Computed values

compound; symmetry; system; theory; result
Sc3CoIn2; P4/mmm; -; DFT (LDA); formation energy per atom -0.51 eV/atom
tetragonal Sr₂HfGeO₆; I4/m; interstitial ruthenium atom (Ruᵢ); r2SCAN, against HSE06's band edges; "depth of the donor charge transition level from the CBM 3.20 eV; trap depth of the deepest defect level, relative to the nearest band edge 3.19 eV"